r²SCAN+rVV10 shifted to the HSE06 gap predicts that GeInTe3 in R-3, No. 148 has a computed onset above band gap of 0.32 eV, an onset of direct absorption at 10 per μm of 1.76 eV, a direct absorption at 589 nm of 18 per μm and an efficiency of an ideal solar cell 0.5 μm thick by direct absorption of 24.3 %. r²SCAN shifted to the HSE06 gap+SOC predicts that Bi2K2Rb2Zn in R-3m, No. 166 has a computed onset above band gap of 0.61 eV, an onset of direct absorption at 10 per μm of 1.77 eV, a direct absorption at 589 nm of 19 per μm and an efficiency of an ideal solar cell 0.5 μm thick by direct absorption of 13.9 %. r²SCAN+rVV10 shifted to the HSE06 gap predicts that Ba5P8 in C2/m, No. 12 has a computed onset above band gap of 0.21 eV, an onset of direct absorption at 10 per μm of 1.93 eV, a direct absorption at 589 nm of 21 per μm and an efficiency of an ideal solar cell 0.5 μm thick by direct absorption of 24.7 %. r²SCAN+rVV10 shifted to the HSE06 gap gives As2Ba5OPt in Cmc21, No. 36 a computed onset above band gap of 0.02 eV, an onset of direct absorption at 10 per μm of 1.77 eV, a direct absorption at 589 nm of 25 per μm and an efficiency of an ideal solar cell 0.5 μm thick by direct absorption of 32.2 %. r²SCAN shifted to the HSE06 gap predicts that LaOSe in Cmce, No. 64 has a computed onset above band gap of 0.92 eV, an onset of direct absorption at 10 per μm of 2.87 eV, a direct absorption at 589 nm of 0.00 per μm and an efficiency of an ideal solar cell 0.5 μm thick by direct absorption of 8.6 %. r²SCAN+rVV10 shifted to the HSE06 gap gives C7H3AgN2O6 in P21/c, No. 14 a computed onset above band gap of 0.04 eV, an onset of direct absorption at 10 per μm of 4.15 eV, a direct absorption at 589 nm of 0.00 per μm and an efficiency of an ideal solar cell 0.5 μm thick by direct absorption of 12.1 %. r²SCAN+rVV10 shifted to the HSE06 gap gives Cl8NpSn2 in C2/m, No. 12 a computed onset above band gap of 0.18 eV, an onset of direct absorption at 10 per μm of 3.33 eV, a direct absorption at 589 nm of 0.00 per μm and an efficiency of an ideal solar cell 0.5 μm thick by direct absorption of 7.0 %. r²SCAN+rVV10 shifted to the HSE06 gap gives Rb2AgNp3S8 in P1 a computed onset above band gap of 0.07 eV, an onset of direct absorption at 10 per μm of 1.15 eV, a direct absorption at 589 nm of 11 per μm and an efficiency of an ideal solar cell 0.5 μm thick by direct absorption of 25.5 %.